First-principles data

Within PET-OMat-S (machine-learned potential), Al3In2P4Sb (#160) (-1% equibiaxial strain in (11-20)) is found to have an average volume per atom of 24.4 Å3/atom.